DFT results

Compound & Symmetry & Theory & Result \\
\hline
A15 Nb3Sn & Pm-3n, no. 223 & LAK & volume of the unit cell 156.0 Å³; number of formula units Z 2; volume per atom 19.50 Å³ \\
defect zinc-blende P4Si3 & - & r2SCAN meta-GGA & unit-cell volume (7 atoms) 131.3 Å³; volume per atom 18.76 Å³ \\
Be2Cd2Se3Te & Pmm2, no. 25 & r²SCAN+D3(BJ) & volume of the conventional unit cell 188.0 Å³; number of atoms in the cell 8; volume per atom 23.50 Å³ \\
F6Hg2RhTl & P-1, no. 2 & r2SCAN meta-GGA & cell volume V 167.4 Å³; number of atoms in the cell 10 \\